First-principles data

Formula; Symmetry; Theory; ΔE_hull [meV atom⁻¹]; Cohesive energy (E_coh) [eV/atom]; Density [g/cm³]
C₂H₅N₂Cl; Cmc2₁; r2SCAN+rVV10; 218; 4.06; 1.47